Formula; Symmetry; System; Functional; Remark; Result
VWRu2; P4/mmm; -; r2SCAN; -; "E_hull 88 meV/atom; energy of cohesion 6.42 eV per atom; DOS at the Fermi level 0.58 per eV per atom; unrenormalized Sommerfeld coefficient γ_0 5.48 mJ/(mol K²); mass per unit volume 12.9 g cm⁻³; E_form (SOC) -0.106 eV per atom"
Mo3Ag4Cu; P2/m; -; PBEsol+DMFT; -; Sommerfeld constant 17.296 mJ/(mol K²)
TiMoFe; Imma; same cell size and shape as ScMoFe; PBEsol+DMFT; -; Sommerfeld constant 10.719 mJ/(mol K²)
amorphous Y41Si22Lu21Hf16 oxide; -; -; r2SCAN+rVV10; a learned potential made the glass; "phonon contribution to the entropy at 300 K 2.41 k_B per atom; zero-point energy per atom 71.0 meV/atom"